DFT results

We ran r2SCAN+rVV10 shifted to the HSE06 gap on rhombohedral K4CeTb3S8 (space group R-3m, No. 166) (remark: 4f levels left out) and found that its threshold energy for direct absorption of 1 per micrometer is 3.15 eV, its calculated absorption onset energy minus bandgap is 0.34 eV, its threshold energy for direct absorption of 10 per micrometer is 5.46 eV, its absorption coefficient at 589 nm from direct transitions is 0.00 per μm and its ideal solar conversion efficiency of a 0.5 micron thick PV cell without phonon-assisted absorption is 2.9 %.
When Cd(0001) on B-ended ScB2(11−21) (aluminium diboride structure) is calculated with r2SCAN+rVV10, the W_sep is 1.77 J m⁻², the effective work of adhesion min(W_sep, 2γ_metal) is 0.92 J m⁻², the contact angle is 0 ° and the metal–substrate distance is 1.77 Å.
When tetragonal TaNbZn4Tl2 (space group P4/mmm, No. 123) (under biaxial strain of +1% in the (110) plane) is calculated with r2SCAN, the atomic volume is 17.3 Å³/atom.
We ran r2SCAN on monoclinic Zn2InGa8 (space group Cm, No. 8) and found that its closest Ga–Ga contact distance is 2.55 Å, its Zn–Ga nearest-neighbor distance is 2.61 Å and its In–Ga nearest-neighbor distance is 2.77 Å.
When monoclinic AsP (space group P2/m, No. 10) is calculated with HSE06, the calculated single-layer band gap is 1.53 eV.
We ran r2SCAN on β-Ga2O3(001) contacted by HfGa3 and found that its interface energy E_int is 0.02 J m⁻².
We ran r2SCAN on monoclinic CaCuSi2 (space group P21/m, No. 11) and found that its shear modulus of elasticity is 58.5 GPa, its Young's modulus E is 143 GPa, its Poisson's ratio is 0.22, its D_calc is 3.76 g/cc, its modulus of hydrostatic compression is 82.8 GPa and its universal elastic anisotropy index is 0.38.
When 1T-TiS2 (space group P-3m1, No. 164) is calculated with r2SCAN + SOC (remark: The undoped crystal's own electrons and holes change the coefficient by 10 μV/K or more up to 10¹⁹ per cm³ at 300 K, up to 10²⁰ at 600 K and up to 10²⁰ at 900 K, and the second set's often at heavier doping and lower temperature too. Those values hang on the gap, and on giving electrons and holes the same relaxation time. r2SCAN usually makes a gap too narrow. HSE06 gives these bands a gap of 0.57 eV), the intrinsic Seebeck coefficient at 300 K is 89 uV/K, the intrinsic Seebeck coefficient at 600 K is 67 uV/K and the intrinsic Seebeck coefficient at 900 K is 55 uV/K.
We ran rVV10 on SnReS4 (space group C2/m) (at 4 GPa) and found that its N(E) within ~0.2 eV of EF is 0.613 states/eV per atom and its maximum site-projected spin moment is 0.000 Bohr magnetons.
When rhombohedral Ba3SrIrO6 (space group R-3c, No. 167) is calculated with r2SCAN, the distance to the convex hull is 0.0 meV/atom, the cohesive energy is 5.37 eV per atom, the D_calc is 7.08 g/cc and the ΔEf with SOC is -2.466 eV per atom.
We ran r2SCAN on orthorhombic W2O3(PO4)2 (space group Pnma, No. 62) and found that its wavenumber of the most intense infrared band is 929 cm^-1, its band strength A of the most intense IR absorption is 5295 km/mol, its IR intensity summed over all modes is 21089 km/mol and its highest polar LO phonon frequency is 1253 cm^-1.
We ran r2SCAN on SiGe(001) contacted by Ba and found that its interface energy E_int is -0.774 J m⁻².
When the Al0.1875Ga0.8125P0.5Sb0.5–ZnSSe (Se content 62.5%) heterointerface on a (110) Ge substrate is calculated with HSE06 + SOC, the valence band offset ΔEv (positive if lower in ZnS0.375Se0.625) is 1.437 eV, the calculated bandgap of Al0.1875Ga0.8125P0.5Sb0.5 is 1.050 eV and the calculated bandgap of ZnS0.375Se0.625 is 2.409 eV.
When the (11-20) surface of La5NS4 (space group R-3m) (7.9 Å film) is calculated with r2SCAN+SOC, the N(E) within ~0.2 eV of EF is 0.633 states/eV per atom.
When a 2D sheet of trigonal ZrSn2Se6 (space group P-31m, No. 162) (1-layer slab) is calculated with r2SCAN+D3(BJ), the cleaving energy is 0.29 J m⁻².
When Au2Tl2I3Br5 (space group P1) is calculated with r2SCAN (remark: doubtful: it includes the strain energy of another functional's geometry), the alloy formation enthalpy from the C2/m parent compounds AuTlBr4 and AuTlI4 is -0.631 meV/atom.
We ran r2SCAN with HSE06's shift on a-B0.53Mg0.27Zr0.2O1.465 (remark: a learned potential made the glass) and found that its calculated Tauc gap energy ET is 5.730 eV and its n(633 nm) is 1.727.
We ran LMBJ on monoclinic CsGeH (space group P21/m, No. 11) and found that its calculated Eg (direct) is 1.431 eV.
We ran r2SCAN on cubic Mn3Pd20P6 (space group Fm-3m, No. 225) and found that its E_form is -0.52 eV per atom.
We ran r2SCAN+rVV10 on orthorhombic Bi4Se3S3 (space group Pmc21, No. 26) and found that its atomic volume is 26.6 Å³/atom.
When rhombohedral HfNbMoS6 (space group R3, No. 146) is calculated with r2SCAN+rVV10 (remark: not the ground state; doubtful; without LO-TO splitting), the ω_max(Γ) is 350 cm^-1.
When cubic CaTiSe3 (space group Pm-3m, No. 221) is calculated with r2SCAN+rVV10, the N(E) within ~0.2 eV of EF is 0.349 states/eV per atom.
When chalcopyrite CuBSe2 (under biaxial strain of +1% in the (100) plane) is calculated with LDA, the atomic volume is 16.3 Å³/atom.
We ran r2SCAN+rVV10 on a-Ge0.22Sb0.13Se0.21S0.44 (remark: a learned potential made the glass) and found that its harmonic heat capacity at 100 K is 0.233 J/(g K), its harmonic heat capacity at 150 K is 0.294 J/(g K), its harmonic heat capacity at 200 K is 0.329 J/(g K), its harmonic heat capacity at 250 K is 0.350 J/(g K), its harmonic heat capacity at 300 K is 0.364 J/(g K) and its harmonic heat capacity at 400 K is 0.378 J/(g K).